DFT results

- Mg(BC₄N₄)₂·2H₂O (space group I4̄2d): r2SCAN+rVV10 mean Bader charge on magnesium atoms 1.78 e, mean Bader charge on boron atoms 2.13 e, mean Bader charge on carbon atoms 0.61 e, mean Bader charge on oxygen atoms -1.33 e, mean Bader charge on nitrogen atoms -1.36 e, mean Bader charge on hydrogen atoms 0.65 e
- Ti₈CoAl₂ (space group Immm): r²SCAN maximum ρλ over the transport axes 77.9 ×10⁻¹⁶ Ω m²
- NiCoSnF₆ (space group P312): r2SCAN+U average QTAIM atomic volume of Ni 8.8 Å3, average QTAIM atomic volume of Co 9.2 Å3, average QTAIM atomic volume of Sn 20.0 Å3, average QTAIM atomic volume of F 14.6 Å3
- LaPd₂Sb₂ (space group I4/mmm): r²SCAN absorptive part ε2 of the interband dielectric function averaged from 800 to 2500 nm 28
- ErBi₂O₄Br (space group P4/mmm): r²SCAN lattice vibrational free energy at 50 K 47 meV/atom, lattice vibrational free energy at 100 K 43 meV/atom, lattice vibrational free energy at 200 K 27 meV/atom, lattice vibrational free energy at 298 K 2 meV/atom, lattice vibrational free energy at 600 K -115 meV/atom, lattice vibrational free energy at 1000 K -327 meV/atom
- Zr₂NiCu (space group Pm): r²SCAN unsigned quadrupole coupling constant (QCC) of Cu 26.4 MHz, highest Cu NQR frequency 13.2 MHz
- (112̄0) TaWN surface (space group P3m1), 7.6 Å thick film: GGA-PBEsol surface formation energy 2.6 J/m^2
- Rb₂KLuI₆ (space group Fm3̄m): HSE calculated smallest valence-to-conduction band separation at the same k-point 4.37 eV, calculated Eg^SOC 4.14 eV, calculated SOC-corrected minimum direct gap 4.14 eV